Computed values

[DFT-r2SCAN] W5MnC6 (space group P-62m, no. 189): M_tot = 0.00 μB per formula unit
[DFT-r2SCAN] Zr3Nb2PtSn2 (space group I4/m, no. 87): net moment = 0.00 μB/formula unit
[r2SCAN+rVV10] ThRu3Si2 (space group P6/mmm, no. 191): net moment = 0.00 μB/formula unit
[r2SCAN-L] ZnCr2Se4 (space group Fd-3m) (remark: in its own antiferromagnetic order): net moment = 0.00 μB/formula unit
[DFT-PBE] BaSrFeBiSe6 (space group F-43m, no. 216) (remark: another spin order may be lower): total magnetic moment per formula unit = 3.36 Bohr magnetons
[DFT-r2SCAN] IrCo7 (space group Fmmm) (remark: another spin order may be lower): net moment per formula unit = 13.86 μB
[r2SCAN+rVV10] MgCoTe2 (space group I-42d): net magnetic moment = 0.00 μB per formula unit
[DFT (LDA)] Ni3Pd3Ga2 (space group Pmmm, no. 47) (remark: another spin order may be lower): net moment per formula unit = 0.84 μB
[DFT-r2SCAN] Eu2Sn (space group P63/mmc): total spin moment per formula unit = 14.0 μB
[DFT-r2SCAN] CrIrO4 (space group Pmmm, no. 47): magnetic moment = 1.65 μB per formula unit
[DFT-r2SCAN] V2RhIr (space group P4/mmm, no. 123): total spin moment = 0.00 μB/formula unit
[r2SCAN+rVV10] Sc2OsZn (space group Fm-3m, no. 225): magnetic moment per formula unit = 0.00 μB
[DFT-r2SCAN] BeB2 (space group P63/mmc): total spin moment = 0.00 μB per formula unit
[r2SCAN+rVV10] Zn(OH)2 (space group P2_12_12_1, no. 19): magnetic moment = 0.00 μB per formula unit
[DFT-PBE] BaRu2P2 (space group I4/mmm): total magnetic moment = 0.00 μB/formula unit
[rSCAN] CrSBr (space group Pmmn, no. 59): net magnetic moment = 3.0 μB/formula unit
[PBEsol+SOC] BaCoS2O8 (space group C2/m, no. 12) (remark: other calculations of this phase find no net moment): net moment per formula unit = 3.00 μB
[DFT-r2SCAN] FePd2Rh (space group I-4m2) (remark: another spin order may be lower): magnetic moment = 4.80 μB/formula unit
[DFT-r2SCAN] Ba2(O2)F2 (space group I4/mmm, no. 139): magnetic moment = 0.00 μB per formula unit
[r2SCAN+rVV10] Cd8Zn23CrTe32 (space group P-42m, no. 111) (remark: the magnetic order is undecided): magnetic moment = 4.00 μB per formula unit
[r2SCAN+rVV10] Lu3Y3Th2Rh8 (space group Pm-3m, no. 221): total spin moment = 0.00 μB per formula unit
[DFT-PBEsol] 2H delafossite CuAlO2: total spin moment = 0.00 μB per formula unit
[DFT-HSE06] Ca3Mn2FeO9 (space group P3m1, no. 156) (remark: another spin order may be lower): magnetic moment = 4.00 μB per formula unit
[DFT-r2SCAN] Ni2O3 (space group R-3c, no. 167): total magnetic moment = 2.0 μB per formula unit